First-principles data

Q: What does LAK give for Pt₃Ti₅ (#65) (remark: doubtful: it includes the strain energy of another functional's geometry)?
A: The E_form is -0.75 eV/atom.

Q: What does LDA give for CoNi₄Nb (#216) (remark: doubtful: it includes the strain energy of another functional's geometry)?
A: The E_form is -0.17 eV/atom.